{"compound": "InGaPAs", "space_group": "Pmm2", "method": "DFT-r2SCAN", "unit cell volume (4 atoms) [Å³]": 96.70}